- Na1 Te2 V1 (C2/m): r²SCAN+rVV10 interband ε2 (0.5 eV) 5.0, interband ε2 (0.75 eV) 7.9, interband ε2 (1 eV) 11, interband ε2 (1.25 eV) 4.6, interband ε2 (1.5 eV) 3.4, interband ε2 (2 eV) 4.4
- Ir1 La4 Rh1 Te2 (P2/m): r²SCAN+rVV10 interband ε2 (0.5 eV) 3.1, interband ε2 (0.75 eV) 5.0, interband ε2 (1 eV) 6.8, interband ε2 (1.25 eV) 6.6, interband ε2 (1.5 eV) 8.4, interband ε2 (2 eV) 8.4
- As1 Bi1 La1 Pd2 (P4/nmm): r2SCAN interband ε2 (0.5 eV) 54, interband ε2 (0.75 eV) 46, interband ε2 (1 eV) 34, interband ε2 (1.25 eV) 21, interband ε2 (1.5 eV) 13, interband ε2 (2 eV) 16
- Ba2 Hg1 Li3 Sb4 (P-4m2): r²SCAN+rVV10 interband ε2 (0.5 eV) 6.5, interband ε2 (0.75 eV) 2.7, interband ε2 (1 eV) 3.6, interband ε2 (1.25 eV) 4.0, interband ε2 (1.5 eV) 4.2, interband ε2 (2 eV) 7.4
- Ac2 I2 S1 (R-3m): r²SCAN+rVV10 interband ε2 (0.5 eV) 42, interband ε2 (0.75 eV) 36, interband ε2 (1 eV) 9.3, interband ε2 (1.25 eV) 3.9, interband ε2 (1.5 eV) 2.4, interband ε2 (2 eV) 3.1
- Ni3Cu2 (R-3m): r2SCAN interband ε2 (3 eV) 9.6, interband ε2 (5 eV) 3.9
- Cu4 Si1 Zn1 (Cmcm): r2SCAN interband ε2 (3 eV) 7.7, interband ε2 (5 eV) 7.2
- Mg1 Pd2 Sc2 (Immm): r2SCAN interband ε2 (0.5 eV) 49, interband ε2 (0.75 eV) 45, interband ε2 (1 eV) 38, interband ε2 (1.25 eV) 24, interband ε2 (1.5 eV) 16, interband ε2 (2 eV) 11
- Ga1 Ta1 Y1 (P4/nmm): r2SCAN interband ε2 (3 eV) 13, interband ε2 (5 eV) 7.0
- Ag1 Cu1 Zn6 (P-6m2): r2SCAN interband ε2 (3 eV) 17, interband ε2 (5 eV) 3.3
- Ag2 Ga1 Zn5 (I4mm): r2SCAN interband ε2 (3 eV) 9.6, interband ε2 (5 eV) 2.0
- Ag10 La1 Zn2 (Fmmm): r2SCAN interband ε2 (3 eV) 5.2, interband ε2 (5 eV) 4.8
- In3 Te4 (P-43m): r²SCAN+rVV10 interband ε2 (3 eV) 11, interband ε2 (5 eV) 10
- Ag5 La6 Zn1 (Immm): r2SCAN interband ε2 (0.5 eV) 45, interband ε2 (0.75 eV) 31, interband ε2 (1 eV) 23, interband ε2 (1.25 eV) 20, interband ε2 (1.5 eV) 17, interband ε2 (2 eV) 13
- Ca2 Ga3 Ni4 Sn1 (P-4m2): r2SCAN interband ε2 (0.5 eV) 87, interband ε2 (0.75 eV) 56, interband ε2 (1 eV) 33, interband ε2 (1.25 eV) 24, interband ε2 (1.5 eV) 20, interband ε2 (2 eV) 12
- ordered YPt2In0.5Al1.5 (P-4m2): r2SCAN interband ε2 (0.5 eV) 93, interband ε2 (0.75 eV) 71, interband ε2 (1 eV) 40, interband ε2 (1.25 eV) 28, interband ε2 (1.5 eV) 20, interband ε2 (2 eV) 13
- Ca1 Ge2 Pt1 (Cmcm): r2SCAN interband ε2 (0.5 eV) 26, interband ε2 (0.75 eV) 28, interband ε2 (1 eV) 30, interband ε2 (1.25 eV) 26, interband ε2 (1.5 eV) 22, interband ε2 (2 eV) 15
- Ir1 Rh1 V1 Zn1 (F-43m): r2SCAN interband ε2 (3 eV) 31, interband ε2 (5 eV) 9.1
- Cu9 In1 Mg2 (R-3m): r2SCAN interband ε2 (3 eV) 8.2, interband ε2 (5 eV) 4.8
- Ni3Bi2S2 (R-3m): r2SCAN interband ε2 (3 eV) 13, interband ε2 (5 eV) 6.2
- Sc3Ga2Al (P4/mmm): r2SCAN interband ε2 (3 eV) 15, interband ε2 (5 eV) 7.9
- B2 C1 Nd1 Ni2 (I4/mmm): r2SCAN interband ε2 (3 eV) 12, interband ε2 (5 eV) 6.3
- Mg1 Pt2 Sn2 (C2/m): r2SCAN interband ε2 (3 eV) 12, interband ε2 (5 eV) 6.2
- ordered Fe2CoSn0.5Si0.5 (P-4m2): r2SCAN interband ε2 (0.5 eV) 24, interband ε2 (0.75 eV) 9.1, interband ε2 (1 eV) 18, interband ε2 (1.25 eV) 17, interband ε2 (1.5 eV) 23, interband ε2 (2 eV) 21
- Ag2CuSiSe4 (I-4): r2SCAN interband ε2 (0.5 eV) 20, interband ε2 (0.75 eV) 9.0, interband ε2 (1 eV) 5.9, interband ε2 (1.25 eV) 2.1, interband ε2 (1.5 eV) 1.1, interband ε2 (2 eV) 0.69
- As1 La4 S2 Sn1 (P2/m): r²SCAN+rVV10 interband ε2 (3 eV) 7.7, interband ε2 (5 eV) 6.6
- Mg4ZnGa3 (P4/mmm): r2SCAN interband ε2 (3 eV) 19, interband ε2 (5 eV) 1.7
- Pt5 Y2 Zn5 (Pmmm): r2SCAN interband ε2 (0.5 eV) 95, interband ε2 (0.75 eV) 53, interband ε2 (1 eV) 30, interband ε2 (1.25 eV) 22, interband ε2 (1.5 eV) 16, interband ε2 (2 eV) 11
- Au1 C2 In1 Sc4 (P-6m2): r2SCAN interband ε2 (0.5 eV) 38, interband ε2 (0.75 eV) 30, interband ε2 (1 eV) 18, interband ε2 (1.25 eV) 13, interband ε2 (1.5 eV) 11, interband ε2 (2 eV) 16
- B1 Ga2 Rh6 (Fm-3m): r2SCAN interband ε2 (0.5 eV) 68, interband ε2 (0.75 eV) 51, interband ε2 (1 eV) 41, interband ε2 (1.25 eV) 27, interband ε2 (1.5 eV) 27, interband ε2 (2 eV) 36
- Ta3CP (Cmcm): r2SCAN interband ε2 (3 eV) 16, interband ε2 (5 eV) 9.8
- Ag2 Al5 (R-3m): r2SCAN interband ε2 (3 eV) 11, interband ε2 (5 eV) 2.5